DFT results

Crystal, Space group, Theory, Remark, Result
PbO, Fm-3m, optB88-vdW, -, conventional cell volume 147.1 Å³; number of formula units Z 4
wurtzite GaN, P63mc, PBEsol, -, volume of the unit cell (Z = 2) 45.43 Å³
LiInW2O8, P2, PBEsol, -, cell volume V 139.2 Å³; number of formula units Z 1
Pt7Ge, Fm-3m, r2SCAN, -, cell volume 488.6 Å³; number of formula units Z 4; volume per atom 15.27 Å³
MgAl10O16, R3m, PET-OMAD-S (machine-learned potential), -, "cell volume (hexagonal axes, Z = 3) 759.8 Å³"
Ta5Se4, I4/m, PBEsol, -, unit cell volume (Z = 2) 325.9 Å³
CaGa5, F-43m, PET-MAD-S 1.6 (machine-learned potential), -, conventional cell volume 472.9 Å³; number of formula units Z 4
C9H21P, P-1, r²SCAN+rVV10, -, unit cell volume 494.8 Å³; number of atoms in the cell 62
InAl2Sb3, P3m1, r²SCAN+rVV10, -, volume of the unit cell 185.5 Å³; number of formula units Z 1
NiTaO4, P2_1/c, r²SCAN+U, -, volume of the conventional unit cell 129.0 Å³; number of formula units Z 2; volume per atom 10.75 Å³
Sb2S2Te, R3m, PBEsol+D3(BJ)-ATM, -, "conventional cell volume (hexagonal axes, 15 atoms) 369.7 Å³; volume per atom 24.65 Å³"
WC, I4_1/amd, r2SCAN, -, volume of the conventional unit cell 184.5 Å³; number of atoms in the cell 16
ordered Mo0.75W0.25S2, Imm2, PET-OMat-S+D3(BJ) (machine-learned potential), -, unit-cell volume (24 atoms) 420.6 Å³
B2 CoFe, Pm-3m, PBEsol, -, conventional cell volume 21.90 Å³; number of formula units Z 1; volume per atom 10.95 Å³
Zr2IrNiGe4, Pm, r2SCAN, -, conventional cell volume 138.4 Å³; number of atoms in the cell 8
WSI4, P-1, rev-vdW-DF2, -, volume of the conventional unit cell 403.0 Å³; number of atoms in the cell 12
TiCr2CN2, P3m1, HSE06, doubtful, cell volume V 51.90 Å³; number of atoms in the cell 6; volume per atom 8.650 Å³
ZrTi4C5, I4/m, PBEsol, -, unit cell volume 210.1 Å³; number of formula units Z 2
ordered AlP0.5As0.5, R-3m, r2SCAN, -, "unit cell volume (hexagonal axes, 12 atoms) 205.7 Å³"
InGaAlN3, Imm2, PBE, -, volume of the unit cell (12 atoms) 126.1 Å³; volume per atom 10.51 Å³
InAl3P4, Cm, r²SCAN+D4, -, cell volume V 344.7 Å³; number of formula units Z 2
Zn6Se5S, P31m, PBEsol, -, unit-cell volume (12 atoms) 261.7 Å³
HfTa2O6F2, Cm, r2SCAN, -, cell volume (Z = 2) 276.1 Å³
Zr3VSi4C8, P1, SevenNet-l3i5 (machine-learned potential), -, volume of the unit cell 200.8 Å³; number of formula units Z 1; volume per atom 12.55 Å³